Simulation summary

Calculations on MgRhGe [P4/nmm] with GGA-PBEsol yield a volume of the unit cell of 100.7 Å³, a number of atoms in the cell of 6 and a volume per atom of 16.79 Å³.
Calculations on Cd3Br2 [Fddd] with r²SCAN+D4 yield a volume of the unit cell of 1270 Å³ and a number of formula units Z of 8.